crystal, space group, functional, result
Ce3O2N2Te, "P-4m2, tetragonal", DFT (r2SCAN), crystal density 7.07 g cm⁻³; formation energy ΔE_cp relative to the most competing phases 50 meV/atom; cohesive energy 6.16 eV atom⁻¹
CrTeCl, "P3m1, trigonal", r²SCAN+rVV10, crystal density 4.81 g cm⁻³; formation energy ΔE_cp relative to the most competing phases 19 meV/atom; cohesive energy 3.46 eV atom⁻¹
Li3MnFe2F12, I41md, hybrid DFT (HSE06), crystal density 3.48 g cm⁻³
In3O3(BO3), "R3, rhombohedral", DFT (r2SCAN), crystal density 6.25 g cm⁻³; formation energy ΔE_cp relative to the most competing phases 273 meV/atom; cohesive energy 4.84 eV atom⁻¹
BaMn(CO3)2 (barium manganese carbonate), "R-3, rhombohedral", r²SCAN+U, crystal density 3.99 g cm⁻³; formation energy ΔE_cp relative to the most competing phases 15 meV/atom
Fe2Se3S, "P2_1, monoclinic", DFT (r2SCAN), crystal density 6.89 g cm⁻³; cohesive energy 3.62 eV atom⁻¹
TlOs2O4(PO4), "I4/mmm, tetragonal", DFT (r2SCAN), crystal density 7.08 g cm⁻³; formation energy ΔE_cp relative to the most competing phases 11 meV/atom; cohesive energy 5.15 eV atom⁻¹
SrSn2Se3, "P-3m1, trigonal", r²SCAN+rVV10, crystal density 5.48 g cm⁻³; cohesive energy 3.87 eV atom⁻¹
Li2AgBiSe3, R3m, r²SCAN+rVV10, crystal density 6.03 g cm⁻³; formation energy ΔE_cp relative to the most competing phases 32 meV/atom; cohesive energy 3.21 eV atom⁻¹
B2 LuRh, -, DFT (PBE), crystal density 12.15 g cm⁻³; formation energy ΔE_cp relative to the most competing phases -138 meV/atom; cohesive energy 5.88 eV atom⁻¹; DOS(E_F) 0.39 per eV per atom
LiCu3Be2, P4/mmm, DFT (r2SCAN), crystal density 5.63 g cm⁻³; cohesive energy 3.54 eV atom⁻¹; DOS(E_F) 0.227 per eV per atom
KRuF6, R-3, DFT (r2SCAN), crystal density 3.64 g cm⁻³; formation energy ΔE_cp relative to the most competing phases -166 meV/atom; cohesive energy 3.94 eV atom⁻¹